{"formula": "cubic LiPb3", "sg": "Pm-3m", "xc": "r2SCAN meta-GGA", "cell volume V [Å³]": 111.6, "number of atoms in the cell": 4}
{"formula": "cubic CoCs2F6Pd", "sg": "Fm-3m", "xc": "r2SCAN+rVV10", "cell volume (40 atoms) [Å³]": 620.4, "volume per atom [Å³]": 15.51}
{"formula": "BaSrTe2", "sg": "R3m", "xc": "WC", "unit cell volume (hexagonal axes, 12 atoms) [Å³]": 469.5}
{"formula": "PdNiCuAl", "sg": "I-4m2", "xc": "DFT (PBEsol)", "conventional cell volume (8 atoms) [Å³]": 98.92}
{"formula": "orthorhombic Ni5Sn", "sg": "Cmmm", "xc": "MACE-MPA-0 (machine-learned potential)", "unit-cell volume (12 atoms) [Å³]": 147.1}
{"formula": "monoclinic K3Nd3P4S16", "sg": "C2/c", "xc": "r2SCAN+rVV10", "unit-cell volume (104 atoms) [Å³]": 2762}
{"formula": "CuAu4Si", "sg": "P4/mmm", "xc": "r2SCAN meta-GGA", "cell volume (6 atoms) [Å³]": 106.0}
{"formula": "monoclinic AgNiO4Os", "sg": "P2/m", "xc": "r2SCAN+U", "unit cell volume [Å³]": 98.28, "number of formula units Z": 1}
{"formula": "BiSb6As", "sg": "R3m", "xc": "SCAN", "unit cell volume (hexagonal axes, Z = 3) [Å³]": 723.2}
{"formula": "orthorhombic MgO3Zn2", "sg": "Imm2", "xc": "SevenNet-l3i5+D3(BJ) (machine-learned potential)", "unit cell volume (Z = 2) [Å³]": 144.8, "volume per atom [Å³]": 12.07}
{"formula": "hexagonal CdLiSb", "sg": "P63mc", "xc": "r2SCAN meta-GGA", "unit-cell volume [Å³]": 147.3, "number of atoms in the cell": 6}
{"formula": "CaMgTe2O8", "sg": "P-3m1", "xc": "vdW-DF3-opt1", "volume of the conventional unit cell (Z = 1) [Å³]": 183.1}